Computed values

Q: What does r2SCAN meta-GGA give for ordered Cd$_{0.5}$Zn$_{0.5}$S (Pmc2$_{1}$)?
A: The powder d is 6.85 pm/V, the largest d with pump and harmonic polarised alike is 13.9 pm/V and the Miller ratio is 0.079 pm/V.

Task: estimate the r2SCAN meta-GGA result for AgAlTeS (Cc).
Answer: powder d 17.9 pm/V, largest d with pump and harmonic polarised alike 34.6 pm/V and Miller ratio 0.105 pm/V